Formula; Symmetry; Functional; Result
trigonal MgGeP; P3̄m1; r2SCAN; "shear modulus 30.8 GPa; elastic modulus (E) 78.9 GPa; Poisson's ratio ν 0.28; calculated density 3.14 g cm⁻³; bulk modulus of elasticity 60.3 GPa; universal anisotropy factor AU 0.82"
pyrophanite (MnTiO₃); -; r2SCAN+U; "shear modulus 69 GPa; elastic modulus (E) 183 GPa"